## Cu4SnSiS6 (Cm)
DFT (PBEsol) results
volume of the conventional unit cell (24 atoms): 438.9 Å³

## Fe3CoMnNi (P4mm, No. 99)
DFT-LDA results
volume of the conventional unit cell (Z = 1): 59.35 Å³
volume per atom: 9.892 Å³